formula	space group	system	functional	remark	result
monoclinic Pt1 Rh6 Ru2	C2/m, no. 12	-	r²SCAN	-	colour CIELAB (L*) 92; colour CIELAB (a*) -1; colour CIELAB (b*) 2; colour CIELAB (C*) 2
amorphous Sn41Zn40In19 oxide	-	-	r²SCAN+rVV10	a learned potential made the glass	density 6.447 g/cm³; Young's modulus 117.300 GPa; mean coordination of the cations 5.325; mean bond length 2.071 Å; formation energy -1.709 eV/atom
rhombohedral Np3 Rb4 Sc1 Te8	R3̄m, no. 166	-	r²SCAN+rVV10	-	other spins edge below the valence band top 0.80 eV; other spins edge above the conduction band bottom 0.27 eV
CaZrHf2O7	C2	+2% biaxial strain in the (001) plane	PBEsol	-	lowest optical phonon at the zone centre (negative if imaginary) 57.72 cm⁻¹
cubic F1 Li3 Se1	Pm3̄m, no. 221	-	AFQMC on cohesion (against r²SCAN)	-	correction by AFQMC to the cohesive energy 0.08 eV per atom
Tb6Dy3Tm2Th	C2/m	-	r²SCAN	-	volume 31.7 Å³/atom
monoclinic Co2 Ge4 Zr3	C2/m, no. 12	-	r²SCAN	-	net moment 0.00 μB/atom
tetragonal I1 La1 O1(001) slab	P4/nmm, no. 129	top layer I, then La, from the bulk band edges	HSE06	-	surface electron affinity 2.55 eV
hexagonal Rh2 Si1 Y1	P6₃/mmc, no. 194	-	r²SCAN	-	density 8.11 g/cm³; energy above competing phases 21 meV/atom; cohesive energy 5.99 eV/atom; states at Fermi level 0.34 per eV per atom
monoclinic Ag3 S2 Sb1 Se2	C2, no. 5	antisite Sb on the Ag sublattice (Sb_Ag), at (0, 0, 0), Wyckoff 2a	r²SCAN+rVV10 with HSE06 band edges	further charges may be stable; From another starting structure this defect rearranged the whole cell, so a lower form exists, its energies are upper limits, and its levels may be wrong	zero phonon line (electron capture at charge +2) 0.63 eV; relaxation energy (electron capture at charge +2) 0.19 eV; mean phonon energy (electron capture at charge +2) 14 meV; lower bound on the Huang Rhys factor (electron capture at charge +2) 13.2; classical barrier to nonradiative capture (electron capture at charge +2) 0.26 eV; emission peak if radiative (electron capture at charge +2) 0.44 eV
C14H8Cl2N2O2	P21/c	-	r²SCAN+rVV10	-	mean electron mass 9.90 m_e
Sr2YGaS5	Cmc21	-	r²SCAN	-	largest longitudinal e 0.11 C/m²; largest longitudinal d 5.5 pC/N; largest shear d 9.5 pC/N; size of hydrostatic d 1.8 pC/N; largest longitudinal g 50.3 mV m/N; largest thickness coupling k2 0.1 %
monoclinic Ba5 Bi2 P1(001) slab	C2/c, no. 15	top layer Ba, then Ba and BaBi and, on the other side, top layer Ba, then BaBi	r²SCAN+rVV10	-	mean surface energy 0.54 J/m²; mean tensile surface stress averaged over directions 0.2 N/m
tetragonal Al1 Cr1 O6 Pd1	P4₂nm, no. 102	-	r²SCAN	-	vibrational free energy (50 K) 82 meV/atom; vibrational free energy (100 K) 82 meV/atom; vibrational free energy (200 K) 77 meV/atom; vibrational free energy (298 K) 67 meV/atom; vibrational free energy (600 K) 2 meV/atom; vibrational free energy (1000 K) -138 meV/atom
orthorhombic Hf2 P3 Y1	Immm, no. 71	-	r²SCAN	-	reflectance (450 nm) 34 %; reflectance (550 nm) 31 %; reflectance (633 nm) 30 %; reflectance (650 nm) 30 %
tetragonal H2 Po1 Sr2	I4/mmm, no. 139	-	r²SCAN	-	electron density of states mass 0.67 m_e; effective density of conduction states at 300 K 1.4e+19 per cm³; distance to the next conduction band 1.31 eV; hole mass 0.56 m_e; hole density of states mass 4.5 m_e; effective density of valence states at 300 K 2.4e+20 per cm³
tetragonal Be1 Mg1 P4 Sn2	I4̄, no. 82	T/K = 300	r²SCAN	-	median free path (heat carriers) 280 nm; median speed (heat carriers) 2.7 km/s; median lifetime (heat carriers) 90 ps
orthorhombic Co2 Fe3 Ir1	Cmmm, no. 65	-	r²SCAN	-	states at Fermi level with spin-orbit coupling 0.54 per eV per atom; cohesive energy with spin-orbit coupling 5.10 eV/atom
tetragonal Cl1 Li1 O4	P4₂/nmc, no. 137	-	PBE0@PBE	-	calculated band gap 8.37 eV
SrMo2O6	P4/mmm	-	r²SCAN	-	volume 13.0 Å³/atom
wurtz-stannite Cu₂MgSiS₄	-	missing Mg atom (V_Mg), at the allowed chemical potentials that minimize its formation energy	r²SCAN with HSE06 band edges	further charges may be stable	formation energy with Fermi level in mid gap 0.34 eV
W3Sn	Pm-3n	-	HSE06	-	calculated band gap 0.00 eV
trigonal As1 H1 Mg1 Sr1	P3m1, no. 156	-	MGGAC	-	mean electron mass 0.39 m_e
film of K₂O(111) on InS(010)	-	-	r²SCAN+rVV10 with HSE06 band edges	-	valence offset (film less substrate) 1.16 eV; conduction offset (film less substrate) 2.49 eV
tetragonal Fe2 Rh9 Zn1	P4/mmm, no. 123	-	r²SCAN	-	plasma frequency 4.28 eV; rms Fermi velocity 3.30 ×10⁵ m/s; resistivity times mean free path 9.95 ×10⁻¹⁶ Ω m²; lowest plasma frequency 3.60 eV; highest plasma frequency 4.58 eV; resistivity times mean free path along best axis 8.82 ×10⁻¹⁶ Ω m²
tetragonal In1 Rb1 S2	I4̄m2, no. 119	-	PBEsol	-	hole mass (harmonic mean over directions) 1.190 m_e; shear modulus (Hill average) 17.38 GPa; Young's modulus (Hill average) 44.63 GPa; elastic constant C11 80.58 GPa; elastic constant C12 7.04 GPa
tetragonal Ga2 N4 Si1 Zn1	I4̄2m, no. 121	-	r²SCAN	-	density 5.562 g/cm³; mean distance to the nearest neighbour 1.835 Å; lattice constant a 4.473 Å; lattice constant c 8.623 Å; mean distance from the Ga site to its 4 nearest neighbours 1.944 Å
yavapaiite-type BaGe(PO₄)₂	-	electron carriers	HSE06+SOC	-	highest power factor over relaxation time (300 K) 6.4 ×10¹⁰ W/(m K² s); highest power factor over relaxation time (600 K) 19 ×10¹⁰ W/(m K² s); highest power factor over relaxation time (900 K) 30 ×10¹⁰ W/(m K² s)
tetragonal Ca2 Pd3 Si4 Zn1	P4̄m2, no. 115	-	r²SCAN	-	quadrupole coupling size (Zn) 3.51 MHz; highest NQR line (Zn) 1.05 MHz
SrSnSeS	Pmm2	electrons	r²SCAN+SOC	The undoped crystal's own electrons and holes change the coefficient by 10 μV/K or more up to 10¹⁸ per cm³ at 600 K and up to 10¹⁹ at 900 K, and the second set's often at heavier doping and lower temperature too. Those values, of which some even have their sign reversed, hang on the gap, and on giving electrons and holes the same relaxation time. r2SCAN usually makes a gap too narrow. HSE06 gives these bands a gap of 0.47 eV	Seebeck coefficient at 900 K (doping 1e+18 per cm³) 30 μV/K; Seebeck coefficient at 900 K (doping 1e+19 per cm³) -218 μV/K; Seebeck coefficient at 900 K (doping 1e+20 per cm³) -142 μV/K
2D heterostructure GeBi₂Te₄/antimonene	-	-	r²SCAN+rVV10 with HSE06 band edges	this method failed a lab check: barrier for holes	hole barrier from the lower sheet into the upper 0.441 eV
orthorhombic Pd1 Sn1 Tm1	Pnma, no. 62	-	r²SCAN	-	permittivity at 633 nm (ε1) 0.17; permittivity at 633 nm (ε2) 15